Computed values

- KLiNb2O6 (P-3): r²SCAN+rVV10 modulus of rigidity 29.6 GPa, Young's modulus (Y) 75.7 GPa
- YNiF₇ (P312): r²SCAN+U modulus of rigidity 15.2 GPa, Young's modulus (Y) 41.9 GPa
- LuTaW₂B₈ (P6/mmm): r2SCAN modulus of rigidity 197 GPa, Young's modulus (Y) 479 GPa
- UB (R3̄m): r2SCAN modulus of rigidity 51.5 GPa, Young's modulus (Y) 129 GPa
- CsEuBr₃ (Pnma): r²SCAN+rVV10 modulus of rigidity 8 GPa, Young's modulus (Y) 20 GPa
- Ag2O3 (Fdd2): r2SCAN modulus of rigidity 39 GPa, Young's modulus (Y) 102 GPa
- PtO (P42/mmc): r2SCAN modulus of rigidity 45 GPa, Young's modulus (Y) 127 GPa
- UO3 (P2/m): r2SCAN modulus of rigidity 43 GPa, Young's modulus (Y) 107 GPa